First-principles data

TeSeO4 in C2221 was studied in SevenNet-l3i5+D3(BJ) (machine-learned potential), where its unit cell volume (Z = 4) equals 347.9 Å³ and its volume per atom equals 14.50 Å³. Within PBEsol, TiNb8 in I4/mmm is found to have a unit cell volume (Z = 2) of 312.8 Å³. ZnNiY2 in P21/m was studied in r²SCAN, where its unit cell volume equals 172.6 Å³ and its number of formula units Z equals 2. SnO2 in Ibam was studied in r²SCAN, where its unit cell volume (Z = 12) equals 613.0 Å³. Within MACE-MPA-0 (machine-learned potential), SnHfCs4I12 in R-3m is found to have a unit cell volume (hexagonal axes, Z = 3) of 2635 Å³. Within PET-OMat-S (machine-learned potential), PbSiGe2 in P-4m2 is found to have a unit cell volume (Z = 1) of 108.6 Å³. Al2IrMg in Cmcm was studied in PBEsol, where its unit cell volume equals 269.4 Å³ and its number of atoms in the cell equals 16. Within PET-OMAD-S (machine-learned potential), B2NP in P-4m2 is found to have a unit cell volume of 34.61 Å³ and a number of formula units Z of 1. PtIrSi2 in Pmn21 was studied in PET-MAD-S 1.6 (machine-learned potential), where its unit cell volume (Z = 2) equals 117.0 Å³. AlBN2 in I-42d was studied in r²SCAN, where its unit cell volume equals 127.4 Å³ and its number of formula units Z equals 4. Fe6ZnSi in P2/m was studied in LDA, where its unit cell volume (Z = 1) equals 88.05 Å³ and its volume per atom equals 11.01 Å³. FeCo2Ga2 in Pmma was studied in PBE, where its unit cell volume (10 atoms) equals 132.0 Å³ and its volume per atom equals 13.20 Å³. Within PBEsol, Sr2CuNiGeSi in Pmm2 (remark: doubtful: it relaxed to a cell whose proportions differ from the given one's by over 8%) is found to have a unit cell volume of 132.9 Å³ and a number of atoms in the cell of 6. Within B3LYP, Cs2CaPbBr6 in Fm-3m is found to have a unit cell volume (Z = 4) of 1687 Å³. Within LDA, PbVCSn in P3m1 is found to have a unit cell volume (4 atoms) of 79.10 Å³. Within r²SCAN, LaV2Ag in Cmcm is found to have a unit cell volume (Z = 20) of 1706 Å³. IrLaAs in I41md was studied in PET-MAD-S 1.6 (machine-learned potential), where its unit cell volume equals 265.3 Å³ and its number of formula units Z equals 4. GaInS2 in P-6m2 was studied in PBE+D3(BJ), where its unit cell volume equals 190.6 Å³ and its number of formula units Z equals 2. Sr2HfNbO6 in P4/mmm was studied in PBEsol, where its unit cell volume (Z = 1) equals 133.6 Å³. Within PET-OMat-S (machine-learned potential), Al3Ni in R-3m is found to have a unit cell volume (hexagonal axes) of 173.5 Å³ and a number of atoms in the cell of 12. Sn3Ni5Sr in Cmcm was studied in r²SCAN, where its unit cell volume equals 643.3 Å³, its number of atoms in the cell equals 36 and its volume per atom equals 17.87 Å³. Within r²SCAN+U, Ti3KF9 in C2 is found to have a unit cell volume (Z = 2) of 403.8 Å³. Within PBE, Be2(BO3)(OH) in Pbca is found to have a unit cell volume of 544.6 Å³ and a number of formula units Z of 8. Within r²SCAN, Mn3Zn2Si5N10 in Cm is found to have a unit cell volume of 421.2 Å³ and a number of formula units Z of 2. W3Ge in I4/mmm was studied in r²SCAN+rVV10, where its unit cell volume equals 262.2 Å³ and its number of formula units Z equals 4. L12 Pt3Fe in Pm-3m was studied in PBEsol (remark: not the ground state), where its unit cell volume (Z = 1) equals 57.35 Å³. CuPdH2 in R-3m was studied in r²SCAN, where its unit cell volume (hexagonal axes, Z = 3) equals 96.00 Å³ and its volume per atom equals 8.000 Å³. BaAg4As2 in R-3m was studied in r²SCAN, where its unit cell volume (hexagonal axes, 21 atoms) equals 466.0 Å³ and its volume per atom equals 22.19 Å³. Within OFR2, ordered InAs0.25Sb0.75 in I-42m is found to have a unit cell volume (16 atoms) of 524.6 Å³. Within HSE06, CrVNb4C2N4 in Cm is found to have a unit cell volume of 240.9 Å³ and a number of atoms in the cell of 24. Within HSE06, RhMoV6 in Cmmm is found to have a unit cell volume of 212.2 Å³ and a number of formula units Z of 2. AuBaP in Cmcm was studied in r²SCAN+rVV10, where its unit cell volume equals 326.8 Å³, its number of formula units Z equals 4 and its volume per atom equals 27.23 Å³.